| crystal | symmetry | case | functional | remark | result |
|---|---|---|---|---|---|
| F2GeH3NOS | P-1, #2 | at 0.5 gigapascals | HSE06+D3 | doubtful | effective mass of electrons 0.76 m_0 |
| AlFeGd3S7 | P63, #173 | - | r²SCAN and HSE06 | - | low-frequency dielectric constant 16 |
| Zr5Ru6Sb | Immm | - | r2SCAN | - | C_abs/V of a small sphere in water (400–700 nm) 8.5 μm²/μm³; C_abs/V of a small sphere in water (700–1350 nm) 3.5 μm²/μm³ |
| AgAl3Ni2 | P4/mmm, #123 | (110) facet, film thickness 8.1 Å | r²SCAN+rVV10 | - | vacuum work function 4.7 eV |
| Cu2S4SiZn | Pc, #7 | Si on the Zn site, at the allowed chemical potentials that minimize its formation energy | r²SCAN with HSE06 band edges | further charges may be stable | defect formation energy ΔHD,q (q = +2, EF = EV) -0.33 eV; defect formation energy ΔHD,q (q = +1, EF = EV) 0.97 eV; defect formation energy ΔHD,q (q = 0, EF = EV) 2.19 eV; defect formation energy ΔHD,q (q = -1, EF = EV) 4.88 eV; defect formation energy ΔHD,q (q = -2, EF = EV) 7.22 eV; defect formation energy ΔHD,q (q = -3, EF = EV) 9.98 eV |
| TiO2(112) (I41/amd)/orthorhombic Bi2TeO6(010) interface | - | - | r²SCAN+rVV10 with HSE06 band edges | - | valence band step from Bi2TeO6 to TiO2 -0.290 eV; conduction band step from Bi2TeO6 to TiO2 0.336 eV |
| HfMg2Pd3 | Cmmm, #65 | - | r2SCAN | - | Hf 5d partial density of states at the Fermi level per eV per Hf atom 0.85; Pd 4d partial density of states at the Fermi level per eV per Pd atom 0.18 |
| Pb3Cd3(BO3)4 | P63/m | - | r2SCAN | - | highest infrared-active longitudinal optical mode frequency 1355 1/cm |
| SSe3Sr4 | P4/mmm, #123 | Cr substituting for Sr, 2h site at (0.5, 0.5, 0.25) | r²SCAN+rVV10 with HSE06 band edges | - | photoluminescence linewidth at room temperature for recombination of a conduction-band electron with the defect in charge state +1 0.47 eV |
| AsOYZn | P4/nmm, #129 | Zn vacancy defect, at the allowed chemical potentials that minimize its formation energy | r²SCAN with HSE06 band edges | further charges may be stable | defect formation energy ΔHD,q (q = +2, EF = EV) 1.88 eV; defect formation energy ΔHD,q (q = 0, EF = EV) 1.41 eV; defect formation energy ΔHD,q (q = -2, EF = EV) 1.48 eV |
| GeLaNiSi | Cmcm, #63 | - | r2SCAN | - | first-neighbor distance r(Ni–Si) 2.34 Å; first-neighbor distance r(Ni–Ge) 2.40 Å; first-neighbor distance r(La–Si) 3.15 Å |
| Cd5S3SeTe | R3m, #160 | - | PBEsol | - | formation enthalpy -0.5 eV atom⁻¹ |